{"compound": "EuZn₇Ni₈(CN)₃₂", "space_group": "No. 5", "method": "DFT-r2SCAN", "cell volume V (160 atoms) [Å³]": 2722}
{"compound": "Sr₂Co₃O₅", "space_group": "No. 71", "method": "DFT-PBEsol", "cell volume V (Z = 2) [Å³]": 237.8}
{"compound": "RhNb₃O₁₀", "space_group": "No. 6", "method": "DFT-r2SCAN", "cell volume V (14 atoms) [Å³]": 168.0, "volume per atom [Å³]": 12.00}
{"compound": "TaTiPd₂", "space_group": "No. 99", "method": "r²SCAN+SOC", "cell volume V [Å³]": 63.84, "number of atoms in the cell": 4}
{"compound": "SmGdO2Cl2", "space_group": "P4mm", "method": "DFT-r2SCAN", "cell volume V (6 atoms) [Å³]": 105.9}
{"compound": "CaLi2", "space_group": "Imma", "method": "DFT-PBEsol", "cell volume V [Å³]": 326.7, "number of formula units Z": 4}
{"compound": "Cu₃Al₅", "space_group": "No. 12", "method": "DFT-r2SCAN", "cell volume V [Å³]": 223.1, "number of formula units Z": 2}
{"compound": "BAl2Sb2As", "space_group": "P3m1", "method": "r²SCAN-L", "cell volume V [Å³]": 290.1, "number of formula units Z": 2, "volume per atom [Å³]": 24.18}
{"compound": "Fe₂NiSb₂", "space_group": "No. 12", "method": "DFT-r2SCAN", "cell volume V (Z = 4) [Å³]": 337.2}
{"compound": "Ge₁₁C₅", "space_group": "No. 156", "method": "GFN1-xTB (tight binding)", "cell volume V [Å³]": 294.1, "number of formula units Z": 1, "volume per atom [Å³]": 18.38}
{"compound": "cesium hexafluoroiodate(V) (CsIF₆)", "space_group": "No. 148", "method": "PET-MAD-S 1.6 (machine-learned potential)", "cell volume V (hexagonal axes) [Å³]": 450.6, "number of atoms in the cell": 24}
{"compound": "Mg₂Sn₃O₈", "space_group": "No. 12", "method": "WC", "cell volume V [Å³]": 334.2, "number of formula units Z": 2}
{"compound": "sodium fluoride (NaF)", "space_group": "No. 194", "method": "r²SCAN+rVV10", "cell volume V [Å³]": 57.54, "number of formula units Z": 2}
{"compound": "Nd₂FeO₄", "space_group": "No. 139", "method": "DFT-PBE", "cell volume V [Å³]": 181.5, "number of formula units Z": 2}
{"compound": "ScCrPd₆", "space_group": "No. 123", "method": "DFT-r2SCAN", "cell volume V (Z = 1) [Å³]": 122.2}
{"compound": "Ba₂Sr₂Zn", "space_group": "No. 123", "method": "rMS-RPBEl", "cell volume V [Å³]": 279.2, "number of atoms in the cell": 5}
{"compound": "Zr₃Rh", "space_group": "No. 223", "method": "HSE03+SOC", "cell volume V (Z = 2) [Å³]": 158.5}
{"compound": "reidite (ZrSiO4)", "space_group": "I41/a", "method": "DFT-r2SCAN", "cell volume V [Å³]": 236.4, "number of formula units Z": 4}
{"compound": "MgAl2HfN4", "space_group": "R-3m", "method": "DFT-r2SCAN", "cell volume V (hexagonal axes, 24 atoms) [Å³]": 265.4, "volume per atom [Å³]": 11.06}
{"compound": "SrLaPSe", "space_group": "R3m", "method": "DFT-PBEsol", "cell volume V (hexagonal axes, 12 atoms) [Å³]": 340.7}
{"compound": "NaAuBaSe₂", "space_group": "No. 13", "method": "DFT-PBEsol", "cell volume V (Z = 2) [Å³]": 290.1, "volume per atom [Å³]": 29.01}
{"compound": "PbSnO3", "space_group": "I4/mcm", "method": "SevenNet-0 (machine-learned potential)", "cell volume V [Å³]": 280.2, "number of formula units Z": 4}
{"compound": "NiAs-type magnesium selenide", "space_group": "No. 194", "method": "PET-OMAD-S (machine-learned potential)", "cell volume V [Å³]": 81.26, "number of atoms in the cell": 4, "volume per atom [Å³]": 20.31}
{"compound": "Sc₅Pd₂As", "space_group": "No. 140", "method": "DFT-r2SCAN", "cell volume V (32 atoms) [Å³]": 639.0}
{"compound": "Co4GeSi3", "space_group": "P21", "method": "DFT-PBEsol", "cell volume V [Å³]": 174.3, "number of formula units Z": 2}
{"compound": "yttrium sulfate hydroxide (Y(SO₄)(OH))", "space_group": "No. 14", "method": "DFT-r2SCAN", "cell volume V [Å³]": 707.8, "number of atoms in the cell": 64}
{"compound": "SrAuGa₆", "space_group": "No. 123", "method": "rSCAN", "cell volume V (Z = 1) [Å³]": 161.9}
{"compound": "TiNb₅NiPt", "space_group": "No. 25", "method": "DFT-PBEsol", "cell volume V (Z = 1) [Å³]": 129.6}
{"compound": "In4GaPSb4", "space_group": "R3m", "method": "PET-OMat-S (machine-learned potential)", "cell volume V (hexagonal axes, 30 atoms) [Å³]": 1002}
{"compound": "NbP₅O₁₅", "space_group": "No. 1", "method": "DFT-r2SCAN", "cell volume V [Å³]": 288.5, "number of atoms in the cell": 21}
{"compound": "GeSi₂O₆", "space_group": "No. 5", "method": "DFT-PBE", "cell volume V (Z = 2) [Å³]": 245.9}
{"compound": "zirconium(II) chloride (ZrCl₂)", "space_group": "No. 59", "method": "r²SCAN+D4", "cell volume V (Z = 4) [Å³]": 276.5, "volume per atom [Å³]": 23.04}